Calculated properties

Cd(SH)I [Pmn2₁] was studied in DFT-HSE06, where its computed min. direct gap equals 2.48 eV, its computed band gap with SOC equals 2.10 eV and its computed direct gap E_g,dir with spin-orbit coupling included equals 2.24 eV. Within DFT-r2SCAN, ordered Zr₀.₅Ti₀.₅Fe [P4/mmm] is found to have a total magnetic moment per atom of 0.37 μB/atom. Within DFT-PBEsol, Sc₅Bi₄Te [Immm] is found to have a density of states N(E) averaged over approximately E_F ± 0.2 eV of 0.308 states/eV per atom. Within DFT-r2SCAN, Nb₂Ru₅B₂Sb [P4/mbm] is found to have a reflectance (λ = 450 nm) of 54 %, a reflectance (λ = 550 nm) of 54 %, a reflectance (λ = 633 nm) of 55 % and a reflectance (λ = 650 nm) of 54 %. Bi (bismuth) [Cmmm] was studied in r2SCAN+rVV10, where its DOS(E_F) (with SOC) equals 0.50 per eV per atom. CuScSnS₃ [P2₁/m] was studied in DFT-HSE06, where its computed min. direct gap equals 2.09 eV, its computed band gap with SOC equals 1.56 eV and its computed direct gap E_g,dir with spin-orbit coupling included equals 2.08 eV. Within DFT-r2SCAN, the (100) surface of In₄GeS₃ [I4/mmm] (11.2 Å slab) is found to have a WF of 4.20 eV. Within DFT-r2SCAN, Ba3Pd4As4 [C2/m] is found to have a PDOS(E_F) of barium 5d orbitals per eV per atom of Ba of 0.33, a PDOS(E_F) of palladium 4d orbitals per eV per atom of Pd of 0.42, a PDOS(E_F) of arsenic 4s orbitals per eV per atom of As of 0.031 and a PDOS(E_F) of arsenic 4p orbitals per eV per atom of As of 0.54.